DFT results

Within DFT (r2SCAN), Cs2TlZn3F12 (space group R-3m, #166) is found to have a formation energy from the elements of -2.48 eV per atom.
Within DFT (LDA), Al5P3O3 (space group Pmm2, #25) is found to have a formation energy from the elements of -1.62 eV per atom.
Al7PSb6 (space group I-4m2, #119) was studied in hybrid DFT (HSE06) (remark: doubtful: it includes the strain energy of another functional's geometry), where its formation energy from the elements equals -0.32 eV per atom.
Within DFT-PBEsol, AgTi3Se6 (space group R-3, #148) is found to have a formation energy from the elements of -1.00 eV per atom.
Ba2Sr2BiSbO (space group I4mm, #107) was studied in r²SCAN+rVV10, where its formation energy from the elements equals -1.83 eV per atom.
Ni2RhI6 (space group C2/m, #12) was studied in r²SCAN+U+rVV10, where its formation energy from the elements equals -0.24 eV per atom.
Within r²SCAN+rVV10, Y5Sb4Te (space group I4/mmm) is found to have a formation energy from the elements of -1.47 eV per atom.
Within SCAN+rVV10, LaBrClI (space group Pm, #6) (1 + 1 superlattice) (remark: doubtful: it includes the strain energy of another functional's geometry) is found to have a formation energy from the elements of -2.45 eV per atom.
Within DFT (r2SCAN), SmIr3P (space group I4mm) is found to have a formation energy from the elements of -0.87 eV per atom.
Within DFT (r2SCAN), Ti2Ni2Al (space group P4_2/mnm, #136) is found to have a formation energy from the elements of -0.53 eV per atom.
La3NiAl4 (space group Pmmn, #59) was studied in DFT (r2SCAN), where its formation energy from the elements equals -0.45 eV per atom.
Within DFT (r2SCAN), Co2Ga2Sn (space group P-3m1, #164) is found to have a formation energy from the elements of -0.03 eV per atom.
RhZnIn2 (space group P6_3/mmc, #194) was studied in DFT (r2SCAN), where its formation energy from the elements equals -0.33 eV per atom.
C10H6N4O4 (space group Fmmm) was studied in r²SCAN+D3(BJ), where its formation energy from the elements equals -0.35 eV per atom.
Mn3InGaAs4 (space group Pm, #6) was studied in r²SCAN+rVV10, where its formation energy from the elements equals -0.37 eV per atom.
Within DFT (LDA), K2CdZrO4 (space group I-4, #82) is found to have a formation energy from the elements of -2.26 eV per atom.
In experiments on Ni2O3 (phase not stated), the formation enthalpy is -490 kJ/mol, or -1.02 eV/atom (298 K). Within r²SCAN+U, Ni2O3 (nickel sesquioxide) (space group Fddd, #70) is found to have a formation energy from the elements of -0.86 eV per atom.
Ca2HfFeO6 (space group Fm-3m, #225) was studied in rMS-RPBEl, where its formation energy from the elements equals -2.46 eV per atom.
ZrSnO4 (space group P2/c, #13) was studied in DFT (r2SCAN), where its formation energy from the elements equals -2.77 eV per atom.
Within r²SCAN+rVV10, Ga7Se10 (space group R32, #155) is found to have a formation energy from the elements of -0.69 eV per atom.
Within r²SCAN+rVV10, ZnMn2SiS5 (space group Pmn2_1, #31) is found to have a formation energy from the elements of -0.94 eV per atom.
Within hybrid DFT (HSE06), TaAu5 (space group C2/m, #12) is found to have a formation energy from the elements of 0.04 eV per atom.
LiCu6In (space group P-6m2) was studied in PET-OMAD-S (machine-learned potential), where its formation energy from the elements equals 0.00 eV per atom.
Within DFT (r2SCAN), Ca4Se3 (space group R-3m, #166) is found to have a formation energy from the elements of -1.95 eV per atom.